Calculated properties

| crystal | symmetry | system | method | remark | result |
|---|---|---|---|---|---|
| orthorhombic NaIn$_{2}$F$_{7}$ | Cmmm | - | r²SCAN | - | volume per atom 14.6 Å³ per atom |
| trigonal Cs$_{3}$CaHg$_{2}$Br$_{9}$ | P-3m1 | - | r²SCAN+rVV10 | - | principal EFG component V$_{zz}$ at the Ca site 0.09 ×10²¹ V/m²; (V$_{xx}$ − V$_{yy}$)/V$_{zz}$ at the Ca site 0.00; magnitude of C$_{Q}$(Ca) 0.089 MHz; highest zero-field quadrupole resonance frequency of the Ca nuclei 0.019 MHz |
| orthorhombic dicobalt germanide | Pnma | gallium dissolved at low concentration | r²SCAN | it replaces Ge | ΔH$_{sol}$ at saturation 0.21 eV; volume change of the host lattice 0.4 Å³ per solute atom |
| orthorhombic Y$_{2}$GeNbN$_{5}$ | Cmc2$_{1}$ | CB electrons | HSE06 + spin-orbit coupling | - | S (900 K, doping 1e+18 cm⁻³) -566 μV/K; S (900 K, doping 1e+19 cm⁻³) -376 μV/K; S (900 K, doping 1e+20 cm⁻³) -191 μV/K; S (900 K, doping 1e+21 cm⁻³) -53 μV/K |
| orthorhombic potassium niobium oxide | Amm2 | at 7.5 gigapascals | PBEsol | doubtful | orientationally averaged effective hole mass (harmonic average) 1.418 m₀ |
| triclinic CuGeP$_{14}$(021) slab | P-1 | - | r²SCAN | perhaps lowered by a distortion | surface energy 0.21 J/m^2 |
| Zr4Ni8AlGaSb2 | C2/m | - | r²SCAN | - | average bond length from Ga to its 6 closest atoms 2.480 angstrom; average bond length from Al to its 6 closest atoms 2.472 angstrom |
| trigonal antimony triiodide | - | chromium incorporated on the antimony sublattice (CrSb), at the chemical potentials of the host's decomposition phases | r²SCAN+rVV10 with HSE06 band edges | - | formation energy E$_{f}$ of the defect with charge 0 for a Fermi level at the top of the valence band 0.22 eV; formation energy E$_{f}$ of the defect with charge -1 for a Fermi level at the top of the valence band 1.66 eV; formation energy E$_{f}$ of the defect with charge -2 for a Fermi level at the top of the valence band 4.03 eV; formation energy E$_{f}$ of the defect with charge -3 for a Fermi level at the top of the valence band 6.65 eV |
| Ca2YAg3 | Cmmm | - | r²SCAN | - | ε″ (interband, 3 eV) 4.2; ε″ (interband, 5 eV) 3.4 |
| rhombohedral NaNbN$_{2}$ | R-3m | - | r²SCAN | - | compression modulus 143 GPa |
| monoclinic LaLuS$_{2}$F$_{2}$ | C2/m | - | PBEsol | doubtful: the cell and its end members may not have kept one structure | mixing enthalpy with respect to P63/mmc LaSF and P63/mmc LuSF 21.07 meV atom⁻¹ |
| triclinic Cs$_{2}$Se$_{4}$S | P-1 | - | r²SCAN + spin-orbit coupling | - | r2SCAN+SOC band gap 0.88 eV |
| monoclinic Ni$_{8}$RuRh$_{2}$ | C2/m | - | r²SCAN + spin-orbit coupling | - | spin magnetization 0.86 T |
| K5Ti6Te12 | Pm | - | PBEsol+DMFT at 600 K with a fixed double counting, paramagnetic | - | gap in the paramagnetic DMFT spectral function 0.0 eV; correlation-induced mass enhancement calculated with DMFT 1.66; DMFT-calculated electronic heat capacity coefficient per f.u. 116.7 mJ/(mol K²); largest single-axis instantaneous local moment from dynamical mean-field theory 1.67 μ_B; maximum persistent local magnetic moment along one axis in the paramagnetic state (DMFT) 0.68 μ_B |
| hexagonal CuIn$_{6}$Sb$_{2}$ | P-6 | - | PET-OMAD-S (machine-learned potential) | - | volume per atom 25.1 Å³ per atom |
| tetragonal Ni$_{3}$Sn(100) slab | I4/mmm | t$_{film}$ = 5.6 Å | PBEsol | - | near-Fermi-level density of states (DOS, window half-width ≈ 0.2 eV) 1.311 states/eV per atom |
| tetragonal Sr$_{2}$RhTaO$_{6}$ | I4/m | CB electrons | HSE06 + spin-orbit coupling | - | S (300 K, doping 1e+18 cm⁻³) -550 μV/K; S (300 K, doping 1e+19 cm⁻³) -352 μV/K; S (300 K, doping 1e+20 cm⁻³) -157 μV/K; S (300 K, doping 1e+21 cm⁻³) -50 μV/K |
| Zr2Ti3N5 | Immm | neutral B interstitial, 50-atom cell, from the pure elements | HSE06 | doubtful: it includes the strain energy of another functional's geometry | formation enthalpy 3.34 eV |
| BaAgGe | Imm2 | - | r²SCAN | metallic, and in good metals electrons carry most of the heat | B/G 1.92; P-wave velocity V$_{P}$ 3.37 km s⁻¹; shear-wave speed c$_{s}$ 1.87 km s⁻¹; average acoustic velocity 2.08 km s⁻¹; Debye temperature θ$_{D}$ 208 K; amorphous limit of the lattice thermal conductivity 0.45 W m-1 K-1 |
| C15 YFe$_{2}$ | Fd-3m | - | r²SCAN + spin-orbit coupling | - | Y orbital moment for magnetization along the a axis -0.006 μ_B; Fe orbital moment for magnetization along the a axis 0.038 μ_B |
| monoclinic Cd$_{4}$Se$_{2}$STe | Pm | - | HISS | - | volume per atom 29.1 Å³ per atom |
| wurtzite ZnO | P63mc | +3% shear strain between [0001] and [11-20] | PBEsol | - | E$_{strained}$ − E$_{unstrained}$ 1.213 meV atom⁻¹; tangential stress 1.089 GPa |
| monoclinic Mg$_{2}$Mn$_{3}$O$_{8}$ | C2/m | 300 K | r²SCAN+U | - | 50% thermal conductivity accumulation frequency at 100 nm grain size 125 cm-1; 90% thermal conductivity accumulation frequency at 100 nm grain size 267 cm-1 |
| monoclinic FrNa$_{2}$Be$_{6}$(BO$_{3}$)$_{5}$ | C2 | - | r²SCAN | - | ΔE(VB1–VB2) 0.00 eV |